Calculated properties

HSE06 run on Ba2BiNdO6 (C2/m, No. 12), electrons in the conduction band finished: absolute Seebeck coefficient S(T = 300 K) at doping level N = 1e+18 cm⁻³ = -382 uV/K, absolute Seebeck coefficient S(T = 300 K) at doping level N = 1e+19 cm⁻³ = -195 uV/K, absolute Seebeck coefficient S(T = 300 K) at doping level N = 1e+20 cm⁻³ = -83 uV/K, absolute Seebeck coefficient S(T = 300 K) at doping level N = 1e+21 cm⁻³ = -34 uV/K
HSE06+SOC run on zircon-type calcium chromate, hole transport finished: absolute Seebeck coefficient S(T = 300 K) at doping level N = 1e+18 cm⁻³ = 714 uV/K, absolute Seebeck coefficient S(T = 300 K) at doping level N = 1e+19 cm⁻³ = 516 uV/K, absolute Seebeck coefficient S(T = 300 K) at doping level N = 1e+20 cm⁻³ = 320 uV/K, absolute Seebeck coefficient S(T = 300 K) at doping level N = 1e+21 cm⁻³ = 145 uV/K
HSE06+SOC run on AgZn2F5 (Cmcm), holes finished: absolute Seebeck coefficient S(T = 300 K) at doping level N = 1e+18 cm⁻³ = 766 uV/K, absolute Seebeck coefficient S(T = 300 K) at doping level N = 1e+19 cm⁻³ = 568 uV/K, absolute Seebeck coefficient S(T = 300 K) at doping level N = 1e+20 cm⁻³ = 369 uV/K, absolute Seebeck coefficient S(T = 300 K) at doping level N = 1e+21 cm⁻³ = 171 uV/K
HSE06+SOC run on As2Ba2Ge (P2_1/c, No. 14), hole transport finished: absolute Seebeck coefficient S(T = 300 K) at doping level N = 1e+18 cm⁻³ = 474 uV/K, absolute Seebeck coefficient S(T = 300 K) at doping level N = 1e+19 cm⁻³ = 282 uV/K, absolute Seebeck coefficient S(T = 300 K) at doping level N = 1e+20 cm⁻³ = 127 uV/K, absolute Seebeck coefficient S(T = 300 K) at doping level N = 1e+21 cm⁻³ = 56 uV/K
r2SCAN+SOC run on CuSbSrTe3 (P2_1/m, No. 11), hole transport (remark: The undoped crystal's own electrons and holes change the coefficient by 10 μV/K or more up to 10¹⁹ per cm³ at 600 K and up to 10²⁰ at 900 K, and the second set's often at heavier doping and lower temperature too. Those values, of which some even have their sign reversed, hang on the gap, and on giving electrons and holes the same relaxation time. r2SCAN usually makes a gap too narrow. HSE06 gives these bands a gap of 0.89 eV) finished: absolute Seebeck coefficient S(T = 300 K) at doping level N = 1e+18 cm⁻³ = 603 uV/K, absolute Seebeck coefficient S(T = 300 K) at doping level N = 1e+19 cm⁻³ = 405 uV/K, absolute Seebeck coefficient S(T = 300 K) at doping level N = 1e+20 cm⁻³ = 204 uV/K, absolute Seebeck coefficient S(T = 300 K) at doping level N = 1e+21 cm⁻³ = 3 uV/K
r2SCAN+SOC run on O6Sc3Y (Ia-3, No. 206), hole transport finished: absolute Seebeck coefficient S(T = 300 K) at doping level N = 1e+18 cm⁻³ = 735 uV/K, absolute Seebeck coefficient S(T = 300 K) at doping level N = 1e+19 cm⁻³ = 537 uV/K, absolute Seebeck coefficient S(T = 300 K) at doping level N = 1e+20 cm⁻³ = 338 uV/K, absolute Seebeck coefficient S(T = 300 K) at doping level N = 1e+21 cm⁻³ = 144 uV/K
r2SCAN+SOC run on GeSeSn4Te4 (R3m, No. 160), electrons in the conduction band (remark: The undoped crystal's own electrons and holes change the coefficient by 10 μV/K or more up to 10¹⁸ per cm³ at 300 K, up to 10¹⁹ at 600 K and up to 10²⁰ at 900 K, and the second set's often at heavier doping and lower temperature too. Those values hang on the gap, and on giving electrons and holes the same relaxation time. r2SCAN usually makes a gap too narrow. HSE06 gives these bands a gap of 0.17 eV) finished: absolute Seebeck coefficient S(T = 300 K) at doping level N = 1e+18 cm⁻³ = -179 uV/K, absolute Seebeck coefficient S(T = 300 K) at doping level N = 1e+19 cm⁻³ = -204 uV/K, absolute Seebeck coefficient S(T = 300 K) at doping level N = 1e+20 cm⁻³ = -102 uV/K
r2SCAN+SOC run on F8Ge2Zr (C2/m, No. 12), hole transport finished: absolute Seebeck coefficient S(T = 300 K) at doping level N = 1e+18 cm⁻³ = 706 uV/K, absolute Seebeck coefficient S(T = 300 K) at doping level N = 1e+19 cm⁻³ = 508 uV/K, absolute Seebeck coefficient S(T = 300 K) at doping level N = 1e+20 cm⁻³ = 312 uV/K, absolute Seebeck coefficient S(T = 300 K) at doping level N = 1e+21 cm⁻³ = 136 uV/K
r2SCAN+SOC run on skutterudite rhodium triphosphide, electrons in the conduction band (remark: The undoped crystal's own electrons and holes change the coefficient by 10 μV/K or more up to 10²¹ per cm³ at 300 K, up to 10²¹ at 600 K and up to 10²¹ at 900 K, and the second set's often at heavier doping and lower temperature too. Those values hang on the overlap, and on giving electrons and holes the same relaxation time. r2SCAN can close a real gap. HSE06 gives these bands no gap) finished: absolute Seebeck coefficient S(T = 300 K) at doping level N = 1e+18 cm⁻³ = -25 uV/K, absolute Seebeck coefficient S(T = 300 K) at doping level N = 1e+19 cm⁻³ = -27 uV/K, absolute Seebeck coefficient S(T = 300 K) at doping level N = 1e+20 cm⁻³ = -40 uV/K, absolute Seebeck coefficient S(T = 300 K) at doping level N = 1e+21 cm⁻³ = -45 uV/K
HSE06+SOC run on cubic Ca2Sn (Fm-3m), holes finished: absolute Seebeck coefficient S(T = 300 K) at doping level N = 1e+18 cm⁻³ = 656 uV/K, absolute Seebeck coefficient S(T = 300 K) at doping level N = 1e+19 cm⁻³ = 458 uV/K, absolute Seebeck coefficient S(T = 300 K) at doping level N = 1e+20 cm⁻³ = 270 uV/K, absolute Seebeck coefficient S(T = 300 K) at doping level N = 1e+21 cm⁻³ = 135 uV/K
r2SCAN+SOC run on mercurous sulfate (Hg2SO4) (P2/c, No. 13), electrons in the conduction band finished: absolute Seebeck coefficient S(T = 300 K) at doping level N = 1e+18 cm⁻³ = -389 uV/K, absolute Seebeck coefficient S(T = 300 K) at doping level N = 1e+19 cm⁻³ = -200 uV/K, absolute Seebeck coefficient S(T = 300 K) at doping level N = 1e+20 cm⁻³ = -62 uV/K
r2SCAN+SOC run on C2F6Na2O4Sb2 (C2/c, No. 15), hole transport finished: absolute Seebeck coefficient S(T = 300 K) at doping level N = 1e+18 cm⁻³ = 667 uV/K, absolute Seebeck coefficient S(T = 300 K) at doping level N = 1e+19 cm⁻³ = 469 uV/K, absolute Seebeck coefficient S(T = 300 K) at doping level N = 1e+20 cm⁻³ = 271 uV/K, absolute Seebeck coefficient S(T = 300 K) at doping level N = 1e+21 cm⁻³ = 91 uV/K
HSE06+SOC run on CaBi2O5 (Cmcm), holes finished: absolute Seebeck coefficient S(T = 300 K) at doping level N = 1e+19 cm⁻³ = -2 uV/K
r2SCAN+SOC run on strontium triarsenide (SrAs3) (C2/m, No. 12), hole transport (remark: The undoped crystal's own electrons and holes change the coefficient by 10 μV/K or more up to 10²⁰ per cm³ at 300 K, up to 10²⁰ at 600 K and up to 10²⁰ at 900 K, and the second set's often at heavier doping and lower temperature too. Those values, of which some even have their sign reversed, hang on the overlap, and on giving electrons and holes the same relaxation time. r2SCAN can close a real gap) finished: absolute Seebeck coefficient S(T = 300 K) at doping level N = 1e+18 cm⁻³ = 17 uV/K, absolute Seebeck coefficient S(T = 300 K) at doping level N = 1e+19 cm⁻³ = 18 uV/K, absolute Seebeck coefficient S(T = 300 K) at doping level N = 1e+20 cm⁻³ = 29 uV/K, absolute Seebeck coefficient S(T = 300 K) at doping level N = 1e+21 cm⁻³ = 12 uV/K
HSE06+SOC run on bismuth indate (BiInO3) (Pnma, No. 62), hole transport finished: absolute Seebeck coefficient S(T = 300 K) at doping level N = 1e+18 cm⁻³ = 683 uV/K, absolute Seebeck coefficient S(T = 300 K) at doping level N = 1e+19 cm⁻³ = 485 uV/K, absolute Seebeck coefficient S(T = 300 K) at doping level N = 1e+20 cm⁻³ = 290 uV/K, absolute Seebeck coefficient S(T = 300 K) at doping level N = 1e+21 cm⁻³ = 118 uV/K
HSE06+SOC run on IrS4Sb (C2/m, No. 12), electrons in the conduction band finished: absolute Seebeck coefficient S(T = 300 K) at doping level N = 1e+18 cm⁻³ = -474 uV/K, absolute Seebeck coefficient S(T = 300 K) at doping level N = 1e+19 cm⁻³ = -291 uV/K, absolute Seebeck coefficient S(T = 300 K) at doping level N = 1e+20 cm⁻³ = -178 uV/K, absolute Seebeck coefficient S(T = 300 K) at doping level N = 1e+21 cm⁻³ = -95 uV/K